DFT results

crystal & space group & theory & remark & result \\
\hline
P63/mmc Ti(10-10) on I41/amd CaCrO4(100) & - & r2SCAN+rVV10 with HSE06 band edges & this method failed a lab check: a barrier's change between two metals on one substrate & electron barrier 0.139 eV; hole barrier 3.42 eV \\
Ir1 Pt3 Si2 & P-4m2, no. 115 & DFT (r2SCAN) & - & shear modulus 93 GPa; Young's modulus 248 GPa \\